DFT results

## AuTeI (space group P21/c), holes
r2SCAN + SOC results
remark: The undoped crystal's own electrons and holes change the coefficient by 10 μV/K or more up to 10¹⁸ per cm³ at 600 K and up to 10¹⁹ at 900 K, and the second set's often at heavier doping and lower temperature too. Those values hang on the gap, and on giving electrons and holes the same relaxation time. r2SCAN usually makes a gap too narrow. HSE06 gives these bands a gap of 1.15 eV
thermoelectric power (TEP) at 600 K with doping of 1e+18 per cubic centimetre: 667 uV/K
thermoelectric power (TEP) at 600 K with doping of 1e+19 per cubic centimetre: 480 uV/K
thermoelectric power (TEP) at 600 K with doping of 1e+20 per cubic centimetre: 287 uV/K
thermoelectric power (TEP) at 600 K with doping of 1e+21 per cubic centimetre: 123 uV/K